| crystal | space group | theory | electronic DOS g(E_F) [states/eV per atom] | mean Fermi velocity ⟨v_F⟩ [10⁵ m/s] |
|---|---|---|---|---|
| TaNbSi₂ | #166 | DFT (PBEsol) | 0.619 | 5.594 |